formula	space group	system	method	lattice thermal conductivity in its best direction at 300 K by the Boltzmann equation in HSE06 [W/(m K)]	mean lattice thermal conductivity with one isotope of each element at 300 K by the Boltzmann equation in HSE06 [W/(m K)]	share of the heat-carrying phonons' scattering that is by four-phonon collisions at 300 K by the Boltzmann equation in HSE06 [%]	free path beyond which half of the heat is carried at 300 K by the Boltzmann equation in HSE06 [nm]	lattice thermal conductivity along a at 300 K by the Boltzmann equation in HSE06 [W/(m K)]	lattice thermal conductivity along b at 300 K by the Boltzmann equation in HSE06 [W/(m K)]
rhombohedral AlSi2C2N	R3m, #160	temperature: 300	HSE	334.51	315.15	1.4	493.3	334.51	334.51